SrCuPaS4 in #11
functional: r2SCAN
unit cell volume (Z = 2): 309.5 Å³
volume per atom: 22.11 Å³

Mg3Zn2O5 in #166
functional: MS0
volume of the conventional unit cell (hexagonal axes): 284.8 Å³
number of atoms in the cell: 30

jeppeite (K2Ti6O13) in #12
functional: HSE06
unit cell volume: 530.5 Å³
number of atoms in the cell: 42

ScZrRuRh in F-43m
functional: MACE-MPA-0 (machine-learned potential)
unit cell volume: 274.7 Å³
number of formula units Z: 4

MgTaN2 in #141
functional: r2SCAN+rVV10
conventional cell volume (Z = 4): 161.6 Å³
volume per atom: 10.10 Å³

C6H10S2 in #14
functional: r2SCAN+rVV10
conventional cell volume (72 atoms): 752.2 Å³

In3AlSbP3 in #6
functional: PET-OMAD-S (machine-learned potential)
cell volume V: 208.0 Å³
number of formula units Z: 1

ZnPtF6 in #163
functional: SevenNet-0 (machine-learned potential)
cell volume V (Z = 2): 206.5 Å³

α-ZrSi in Pnma
functional: SevenNet-l3i5 (machine-learned potential)
volume of the conventional unit cell (8 atoms): 142.9 Å³

CuAgTl2Sn4P8 in #5
functional: PBEsol
unit cell volume: 774.4 Å³
number of formula units Z: 2

WSn2 in #180
functional: PBE
unit cell volume (9 atoms): 178.9 Å³
volume per atom: 19.88 Å³

SnSSe in #12
functional: PBE+D3(BJ)
unit cell volume: 288.8 Å³
number of atoms in the cell: 12
volume per atom: 24.07 Å³